tetragonal Au1 K1 Se2 [P4/mbm], -2% (100) biaxial strain / DFT-LDA / theoretical band gap: 0.7 eV
tetragonal Mo1 O4 Sn1 [I4_1md] / r2SCAN meta-GGA / theoretical band gap: 0.0 eV
trigonal C1 Ho2 N2 O2 [P-3m1], n-type conduction / HSE06 hybrid DFT / max. power factor/τ (Seebeck magnitude ≥ 100 μV/K, T = 900 K): 21 ×10¹⁰ W/(m K² s)
tetragonal O4 Sn1 Ti1 [I4_1md], F_O center, 8b site (0, 0.2, 0.24), under growth conditions most favorable to the defect / r2SCAN with HSE06 band edges (remark: further charges may be stable) / charge-state +1 formation energy (EF at the VB maximum): -2.72 eV / charge-state 0 formation energy (EF at the VB maximum): 0.39 eV
rhombohedral Al4 B1 P1 Sb4 [R3m] / r2SCAN meta-GGA / lowest zone-center optical phonon frequency (negative if imaginary): 41.57 cm-1
triclinic Mo1 S2 Se2 Sn1 [P1], P_S center (site 1 of 4), on 1 of 12 sublattice sites / rVV10 / substitutional energy: 0.6 eV
trigonal F6 In1 Li1 Sn1 [P-31c] / r2SCAN meta-GGA / energy separation ΔE to the next valence band: 0.41 eV
hexagonal C2 Hf4 S1 Se1 [P-6m2] / r2SCAN meta-GGA / ε1 at 633 nm: -3.2 / imaginary part of the relative permittivity at 633 nm: 13
rhombohedral Al7 Ca3 Cu2 [R-3m] / r2SCAN meta-GGA / electric field gradient (EFG) Vzz at copper nuclei: -0.95 ×10²¹ V/m² / ηQ(Cu): 0.00 / magnitude of the Cu quadrupole coupling constant: 5.08 MHz / highest zero-field quadrupole resonance frequency of the Cu nuclei: 2.54 MHz
Ac2TlIn [Fm-3m] / r2SCAN meta-GGA / Fermi-level DOS including spin-orbit effects: 0.69 per eV per atom
tetragonal Hg2 Si1 Te4 [I-4] / r2SCAN+rVV10 / electron density-of-states effective mass: 0.13 m_0 / NC (300 K): 1.2e+18 per cm³ / energy of the next conduction band above the lowest one: 0.64 eV / hole mass: 0.48 m_0 / hole DOS mass mdh: 1.2 m_0 / effective density of states in the valence band at 300 K: 3.4e+19 per cm³
monoclinic Ag2 K2 S4 Th1 [C2/m], +1.6% uniaxial deformation along [100], cell otherwise fixed / SevenNet-0 (machine-learned potential) (remark: without LO-TO splitting) / highest-frequency Γ mode without LO–TO splitting: 266 cm-1